(100) half-Heusler AlLiSi surface, half a layer of LiAl termination above Si / r²SCAN / work function 3.59 eV